DFT results

Compound	Symmetry	System	measured	Theory	Remark	Result
Pb2CdSnTe4	P4mm	biaxial ε∥ = -2.4%, (110) plane	-	DFT (PBEsol)	-	volume 30 Å³/atom
Na2CeGeSe4	P2/m	-	-	r²SCAN+rVV10	-	mean electron mass 22.00 m_e
CeCrB4	Pbam	-	-	r2SCAN meta-GGA	-	nearest neighbours (B–B) 1.71 Å; nearest neighbours (Cr–B) 2.31 Å; nearest neighbours (Ce–B) 2.68 Å
defect chalcopyrite HgIn2Te4	-	at the r2SCAN+rVV10 geometry	band gap 0.86 eV (defect chalcopyrite, 298 K, structure assignment uncertain)	G₀W₀@r²SCAN	-	theoretical band gap 1.4 eV
M'-lutetium tantalate	P2/c	Lu_{Ta}	-	r²SCAN with HSE06 band edges	further charges may be stable	emission width at 300 K (electron capture at charge -1) 0.60 eV
NiSc2NpO8	C2/m	-	-	r²SCAN+U shifted to the HSE06 gap	-	theoretical onset above band gap 0.31 eV; onset of direct absorption at 10 per μm 3.05 eV; direct absorption at 589 nm 0.00 per μm; efficiency of an ideal solar cell 0.5 μm thick by direct absorption 13.9 %
ZrIrCo4	F-43m	+1% uniaxial deformation along [001]	-	HSE06 hybrid DFT	-	net moment 1.4 μB/atom
C8H10MnN4O6	P21/c	-	-	r²SCAN+rVV10	-	energy above hull 177 meV/atom; cohesive energy 4.87 eV/atom; density 1.97 g/cm³
HoPdIn (11-20) surface	P-62m	terminated by In over 2 Ho	-	r2SCAN meta-GGA	-	work function 3.5 eV
Ba2YS3	P-3m1	-	-	r²SCAN+rVV10	-	interband ε2 (3 eV) 0.15; interband ε2 (5 eV) 3.1
Mg7Pd2Ga2	C2/m	-	-	r2SCAN meta-GGA	-	states at the Fermi level 0.29 per eV per atom
HgSnS	P21/m	-	-	r²SCAN+SOC	The undoped crystal's own electrons and holes change the coefficient by 10 μV/K or more up to 10²⁰ per cm³ at 300 K, up to 10²⁰ at 600 K and up to 10²⁰ at 900 K, and the second set's often at heavier doping and lower temperature too. Those values hang on the overlap, and on giving electrons and holes the same relaxation time. r2SCAN can close a real gap. HSE06 gives these bands no gap	undoped Seebeck coefficient with scattering by density of states (300 K) 23 μV/K; undoped Seebeck coefficient with scattering by density of states (600 K) 26 μV/K; undoped Seebeck coefficient with scattering by density of states (900 K) 24 μV/K
KEuW2O8	C2/c	-	-	r2SCAN meta-GGA	-	electrons per atom (filled shells, K 3p) 6.0; band centre from the valence band top (filled shells, K 3p) -11.31 eV; electrons per atom (filled shells, Eu 5d) 1.1; band centre from the valence band top (filled shells, Eu 5d) -2.91 eV; electrons per atom (filled shells, Eu 4f) 6.1; band centre from the valence band top (filled shells, Eu 4f) -0.82 eV
V2Ru3Ir3	R-3m	+1.8% shear strain between [0001] and [11-20]	-	PBEsol+SOC	-	density of states within about 0.2 eV of the Fermi level 0.784 states/eV per atom
In3PAs2	P63mc	-	-	GFN1-xTB (tight binding)	-	shear modulus (Hill average) 17.48 GPa; Young's modulus (Hill average) 47.64 GPa; elastic constant C11 81.97 GPa; elastic constant C12 47.11 GPa; elastic constant C13 39.63 GPa; elastic constant C33 104.9 GPa
PbDyCuSe3	Pnma	-	-	HSE06 hybrid DFT	4f levels left out	theoretical least direct gap 2.14 eV
Nb2CrB2	P4/mbm	(110) surface, ending in half a plane of Nb over 2 Cr	-	r2SCAN meta-GGA	-	work function 4.2 eV
Sr3Cu3Zn8	Immm	-	-	r2SCAN meta-GGA	-	permittivity at 633 nm (ε1) -9.5; permittivity at 633 nm (ε2) 17
C13H15Cl2NO2	P-1	-	-	r²SCAN+rVV10 shifted to the HSE06 gap	-	theoretical onset above band gap 0.07 eV; onset of direct absorption at 10 per μm 3.00 eV; direct absorption at 589 nm 0.00 per μm; efficiency of an ideal solar cell 0.5 μm thick by direct absorption 8.7 %
C18H15BrNO3P	P-1	-	-	r²SCAN+rVV10	-	mean electron mass 6.80 m_e
LaSiP3	P21/c	Ge_{P}, Wyckoff 4e, x = 0.16, y = 0.06, z = 0.46	-	r²SCAN with HSE06 band edges	-	emission width at 300 K (electron capture at charge 0) 0.25 eV
TiCu2	P6/mmm	-	-	DFT (PBEsol)	-	energy of formation -0.1 eV/atom
LaPt2Zn2	P4/mmm	-	-	vdW-DF3-opt2	-	volume 19 Å³/atom
Rh4Zn3Sn	I4/mmm	-	-	MS-B86bl	-	theoretical band gap 0.0 eV
ordered TiGe0.25Si1.75	P-1	-	-	r2SCAN meta-GGA	-	mean phonon frequency (Ti) 266 cm-1; mean phonon frequency (Ge) 190 cm-1; mean phonon frequency (Si) 300 cm-1
Sr7Zr(BO3)6	R-3	La_{Sr}, Wyckoff 3a (0, 0, 0), at the chemical potential limit that most favors the defect	-	r²SCAN with HSE06 band edges	further charges may be stable	formation energy with Fermi level at valence band top (charge +1) -3.50 eV; formation energy with Fermi level at valence band top (charge 0) 0.83 eV; formation energy with Fermi level at valence band top (charge -1) 6.74 eV
CsBiO2	C2/c	-	-	r2SCAN meta-GGA	-	electron density of states mass 1.7 m_e; effective density of conduction states at 300 K 5.4e+19 per cm³; distance to the next conduction band 0.70 eV; hole mass 2.9 m_e; hole density of states mass 4.2 m_e; effective density of valence states at 300 K 2.2e+20 per cm³
film of CuAlO2(01-12) [R-3m] on Ba2ZrO4(001) [I4/mmm]	-	-	-	r²SCAN+rVV10	-	work of separation 0.98 J/m²; shortest distance across 1.91 Å; interface dipole 2.50 eV
Zn3BeSe4	I-42m	Zn_{i}	-	r²SCAN with HSE06 band edges	-	zero phonon line (hole capture at charge +1) 2.01 eV; relaxation energy (hole capture at charge +1) 0.68 eV; emission peak if radiative (hole capture at charge +1) 1.33 eV; emission width at 300 K (hole capture at charge +1) 0.46 eV
C13H13ClCuN2O2	P-1	-	-	r²SCAN+rVV10	-	energy above hull 229 meV/atom; cohesive energy 4.90 eV/atom; density 1.80 g/cm³
2H-tungsten ditelluride	-	nanosheet, layer count 1	-	HSE06 hybrid DFT	-	surface electron affinity 3.5 eV
TiNb2Ir	Ama2	-	-	r2SCAN meta-GGA	-	states at the Fermi level per eV per atom of its element (Ti 3d) 0.76; states at the Fermi level per eV per atom of its element (Nb 4d) 0.67; states at the Fermi level per eV per atom of its element (Ir 5d) 0.36